compound, symmetry, system, method, remark, result
Ag2HgSiSeS3, Cm, holes, r2SCAN with spin–orbit coupling, "The undoped crystal's own electrons and holes change the coefficient by 10 μV/K or more up to 10¹⁸ per cm³ at 600 K and up to 10¹⁹ at 900 K, and the second set's often at heavier doping and lower temperature too. Those values, of which some even have their sign reversed, hang on the gap, and on giving electrons and holes the same relaxation time. r2SCAN usually makes a gap too narrow. HSE06 gives these bands a gap of 1.33 eV", thermopower at 300 K for a doping level of 1e+18 cm⁻³ 579 μV/K; thermopower at 300 K for a doping level of 1e+19 cm⁻³ 382 μV/K; thermopower at 300 K for a doping level of 1e+20 cm⁻³ 191 μV/K; thermopower at 300 K for a doping level of 1e+21 cm⁻³ 50 μV/K
wollastonite-1A (CaSiO3), -, conduction-band electrons, HSE06 with spin–orbit coupling, -, thermopower at 300 K for a doping level of 1e+18 cm⁻³ -401 μV/K; thermopower at 300 K for a doping level of 1e+19 cm⁻³ -211 μV/K; thermopower at 300 K for a doping level of 1e+20 cm⁻³ -67 μV/K
RbInW2O8, P-3m1, hole carriers, HSE06 with spin–orbit coupling, -, thermopower at 300 K for a doping level of 1e+18 cm⁻³ 764 μV/K; thermopower at 300 K for a doping level of 1e+19 cm⁻³ 565 μV/K; thermopower at 300 K for a doping level of 1e+20 cm⁻³ 367 μV/K; thermopower at 300 K for a doping level of 1e+21 cm⁻³ 172 μV/K
Zr2Ni2InSb, I-42d, conduction-band electrons, HSE06 with spin–orbit coupling, -, thermopower at 300 K for a doping level of 1e+18 cm⁻³ -523 μV/K; thermopower at 300 K for a doping level of 1e+19 cm⁻³ -328 μV/K; thermopower at 300 K for a doping level of 1e+20 cm⁻³ -151 μV/K; thermopower at 300 K for a doping level of 1e+21 cm⁻³ -35 μV/K
GaSiS3, P-31m, hole carriers, r2SCAN with spin–orbit coupling, -, thermopower at 300 K for a doping level of 1e+18 cm⁻³ 681 μV/K; thermopower at 300 K for a doping level of 1e+19 cm⁻³ 482 μV/K; thermopower at 300 K for a doping level of 1e+20 cm⁻³ 284 μV/K; thermopower at 300 K for a doping level of 1e+21 cm⁻³ 89 μV/K
InAlO3, Pnma, hole carriers, HSE06 with spin–orbit coupling, -, thermopower at 300 K for a doping level of 1e+18 cm⁻³ 706 μV/K; thermopower at 300 K for a doping level of 1e+19 cm⁻³ 508 μV/K; thermopower at 300 K for a doping level of 1e+20 cm⁻³ 316 μV/K; thermopower at 300 K for a doping level of 1e+21 cm⁻³ 156 μV/K
Ca3B2S6, C2/c, hole carriers, HSE06 with spin–orbit coupling, -, thermopower at 300 K for a doping level of 1e+18 cm⁻³ 647 μV/K; thermopower at 300 K for a doping level of 1e+19 cm⁻³ 448 μV/K; thermopower at 300 K for a doping level of 1e+20 cm⁻³ 250 μV/K
AgPdO2, P2/m, conduction-band electrons, HSE06 with spin–orbit coupling, -, thermopower at 300 K for a doping level of 1e+18 cm⁻³ -547 μV/K; thermopower at 300 K for a doping level of 1e+19 cm⁻³ -350 μV/K; thermopower at 300 K for a doping level of 1e+20 cm⁻³ -160 μV/K; thermopower at 300 K for a doping level of 1e+21 cm⁻³ -41 μV/K